Formula, Symmetry, Case, Theory, Result
BaV2O2F8, P-1, at 600 K, r²SCAN+rVV10, lattice thermal conductivity κL 1.0 W m-1 K-1; isotopically pure κph 1.0 W m-1 K-1; κph with boundary scattering for 100 nm grains 0.94 W m-1 K-1; lattice thermal diffusivity 0.34 mm²/s; volumetric heat capacity at constant volume 2.95 MJ/(m³ K); heat-capacity-weighted relative anharmonic linewidth (% of phonon frequency) 7.7
Ta4SeS, P4mm, -, rev-vdW-DF2, interlayer slip barrier per unit area 12.26 meV Å⁻²; interlayer slip barrier (harder-to-shear interface if there are two) 12.26 meV Å⁻²